DFT results

Hg$_3$ZnSTeSe$_2$ [No. 38] / Stillinger-Weber (force field) / unit cell volume: 432.7 Å³ / number of atoms in the cell: 16
SrZnOTe [P63mc] / HSEsol / unit-cell volume: 182.3 Å³ / number of formula units Z: 2
CsCu$_3$TiS$_4$ [No. 28] / GGA-PBE / unit-cell volume: 460.6 Å³ / number of formula units Z: 2
AuNiF6 [P-3] / PET-OMat-S (machine-learned potential) / unit cell volume (24 atoms): 340.7 Å³
Rb$_2$K$_2$CdAs$_2$ [No. 166] / r2SCAN+rVV10 / unit cell volume (hexagonal axes): 839.0 Å³ / number of formula units Z: 3
bunsenite (NiO) / r2SCAN meta-GGA / volume of the conventional unit cell (8 atoms): 72.16 Å³
C$_5$Ge$_2$Si$_3$ [No. 160] / r2SCAN meta-GGA / unit cell volume (hexagonal axes): 335.8 Å³ / number of formula units Z: 3
SbPo2Te2 [R-3m] / rev-vdW-DF2 / volume of the unit cell (hexagonal axes): 509.7 Å³ / number of atoms in the cell: 15
Al3As2Sb [Imm2] / SevenNet-l3i5 (machine-learned potential) / volume of the conventional unit cell: 312.9 Å³ / number of atoms in the cell: 12 / volume per atom: 26.08 Å³
YSn$_3$N$_4$ [No. 194] / r2SCAN+SOC / cell volume (Z = 2): 232.8 Å³
ZrTiSi$_4$ [No. 22] / PET-OMat-S (machine-learned potential) / unit cell volume (24 atoms): 372.7 Å³
CSi$_{11}$ [No. 115] / PET-OMat-S (machine-learned potential) / cell volume: 221.9 Å³ / number of atoms in the cell: 12